Simulation summary

| crystal | symmetry | functional | ħω_p (intraband, unscreened) [eV] | minimum unscreened plasma energy over polarizations [eV] | lowest plasmon energy [eV] | onset of interband transitions [eV] | opaque-surface solar absorptance α_sol [%] | T_vis of a 10 nm film [%] |
|---|---|---|---|---|---|---|---|---|
| AuNiHf | #107 | r²SCAN | 4.39 | 3.62 | 12.61 | 0.48 | 53 | 25 |